At the vdW-DF-C09 level, the lanthanum iron aluminum oxide La₂FeAlO₆ [Pmmm] (remark: another spin order may be lower) shows a total magnetic moment per formula unit of 2.46 μ_B.

According to r2SCAN meta-GGA, the dysprosium copper tungsten oxide DyCuW₂O₈ [P2/c] (remark: 4f moments left out) has a total magnetic moment per formula unit of 0.00 μ_B.

According to r2SCAN meta-GGA, LaNi₄Rh intermetallic [Cmmm] has a total magnetic moment per formula unit of 2.21 μ_B.

According to LAK, the lead manganese tungsten oxide PbMnWO₆ [P312] (remark: another spin order may be lower) has a total magnetic moment per formula unit of 3.00 μ_B.

According to DFT (PBEsol), HfTaFe₄ intermetallic [P6₃mc] has a total magnetic moment per formula unit of 5.67 μ_B.

According to r2SCAN meta-GGA, MnAu14Ge [Amm2] has a total magnetic moment per formula unit of 0.00 μ_B.

According to DFT-LDA, dilithium sulfate [I4̄2d] has a total magnetic moment per formula unit of 0.00 μ_B.

At the r2SCAN+rVV10 level, silver subfluoride (Ag₂F) shows a total magnetic moment per formula unit of 0.00 μ_B.